Q: What does PET-MAD-S 1.6+D3(BJ) (machine-learned potential) give for YIn2GaN4 (space group Cm)?
A: The cell volume is 240.0 Å³, the number of atoms in the cell is 16 and the volume per atom is 15.00 Å³.

Task: estimate the PET-OMat-S (machine-learned potential) result for Si1 Zn1 Zr2 (space group Amm2).
Answer: cell volume (8 atoms) 148.6 Å³ and volume per atom 18.57 Å³

Task: estimate the r2SCAN meta-GGA result for HfSe (space group Cmcm).
Answer: cell volume 152.8 Å³ and number of formula units Z 4

Task: estimate the DFT (PBEsol) result for Cu2 Ga2 S3 Te1 (space group C2).
Answer: cell volume 322.9 Å³ and number of formula units Z 2